Calculated properties

According to r²SCAN, Ce3Pt3InSn2 (Amm2) has a volume of the conventional unit cell of 416.3 Å³ and a number of atoms in the cell of 18.